First-principles data

Cu(NH3)2Br (space group #15), conduction electrons
functional: HSE06 + spin-orbit coupling
thermoelectric power (TEP) at 300 K with doping of 1e+18 per cubic centimetre: -404 μV/K
thermoelectric power (TEP) at 300 K with doping of 1e+19 per cubic centimetre: -214 μV/K
thermoelectric power (TEP) at 300 K with doping of 1e+20 per cubic centimetre: -68 μV/K

BaTaF7 (space group #11), holes in the valence band
functional: r2SCAN + spin-orbit coupling
remark: The holes are so heavy that they may hop rather than move in bands, which the calculation assumes
thermoelectric power (TEP) at 300 K with doping of 1e+18 per cubic centimetre: 775 μV/K
thermoelectric power (TEP) at 300 K with doping of 1e+19 per cubic centimetre: 577 μV/K
thermoelectric power (TEP) at 300 K with doping of 1e+20 per cubic centimetre: 381 μV/K
thermoelectric power (TEP) at 300 K with doping of 1e+21 per cubic centimetre: 197 μV/K

alpha-PbO2-type ZnF2, holes in the valence band
functional: r2SCAN + spin-orbit coupling
thermoelectric power (TEP) at 300 K with doping of 1e+18 per cubic centimetre: 852 μV/K
thermoelectric power (TEP) at 300 K with doping of 1e+19 per cubic centimetre: 653 μV/K
thermoelectric power (TEP) at 300 K with doping of 1e+20 per cubic centimetre: 456 μV/K
thermoelectric power (TEP) at 300 K with doping of 1e+21 per cubic centimetre: 266 μV/K

AgMgAlF6 (space group #163), conduction electrons
functional: HSE06 + spin-orbit coupling
thermoelectric power (TEP) at 300 K with doping of 1e+18 per cubic centimetre: -424 μV/K
thermoelectric power (TEP) at 300 K with doping of 1e+19 per cubic centimetre: -231 μV/K
thermoelectric power (TEP) at 300 K with doping of 1e+20 per cubic centimetre: -77 μV/K

KPt2Se3 (space group R-3m), electrons
functional: HSE06 + spin-orbit coupling
thermoelectric power (TEP) at 300 K with doping of 1e+18 per cubic centimetre: -465 μV/K
thermoelectric power (TEP) at 300 K with doping of 1e+19 per cubic centimetre: -270 μV/K
thermoelectric power (TEP) at 300 K with doping of 1e+20 per cubic centimetre: -105 μV/K
thermoelectric power (TEP) at 300 K with doping of 1e+21 per cubic centimetre: -27 μV/K

As2Se3 (space group #164), conduction electrons
functional: r2SCAN + spin-orbit coupling
remark: The undoped crystal's own electrons and holes change the coefficient by 10 μV/K or more up to 10¹⁸ per cm³ at 600 K and up to 10¹⁹ at 900 K, and the second set's often at heavier doping and lower temperature too. Those values hang on the gap, and on giving electrons and holes the same relaxation time. r2SCAN usually makes a gap too narrow. HSE06 gives these bands a gap of 0.83 eV
thermoelectric power (TEP) at 300 K with doping of 1e+18 per cubic centimetre: -401 μV/K
thermoelectric power (TEP) at 300 K with doping of 1e+19 per cubic centimetre: -231 μV/K
thermoelectric power (TEP) at 300 K with doping of 1e+20 per cubic centimetre: -95 μV/K
thermoelectric power (TEP) at 300 K with doping of 1e+21 per cubic centimetre: -45 μV/K

BiB2O4F (space group #145), conduction electrons
functional: r2SCAN + spin-orbit coupling
thermoelectric power (TEP) at 300 K with doping of 1e+18 per cubic centimetre: -688 μV/K
thermoelectric power (TEP) at 300 K with doping of 1e+19 per cubic centimetre: -490 μV/K
thermoelectric power (TEP) at 300 K with doping of 1e+20 per cubic centimetre: -292 μV/K
thermoelectric power (TEP) at 300 K with doping of 1e+21 per cubic centimetre: -102 μV/K

Cu2HgSnTeSe3 (space group #8), conduction electrons
functional: r2SCAN + spin-orbit coupling
remark: The undoped crystal's own electrons and holes change the coefficient by 10 μV/K or more up to 10¹⁹ per cm³ at 300 K, up to 10¹⁹ at 600 K and up to 10²⁰ at 900 K, and the second set's often at heavier doping and lower temperature too. Those values hang on the overlap, and on giving electrons and holes the same relaxation time. r2SCAN can close a real gap
thermoelectric power (TEP) at 300 K with doping of 1e+18 per cubic centimetre: -27 μV/K
thermoelectric power (TEP) at 300 K with doping of 1e+19 per cubic centimetre: -51 μV/K
thermoelectric power (TEP) at 300 K with doping of 1e+20 per cubic centimetre: -44 μV/K